Simulation summary

Pu₃CaK₄O₈ (R3̄m, No. 166) by HSE06 => calculated band gap in one spin channel 5.48 eV
V₃Mn₃Se₈ (R3̄m, No. 166) by HSE06 => calculated band gap in one spin channel 2.47 eV
AuPt₃O₆ (Cmmm, No. 65) by HSE06 => calculated band gap in one spin channel 1.24 eV
PtCrRhO6 (P-31c) by HSE06 => calculated band gap in one spin channel 2.57 eV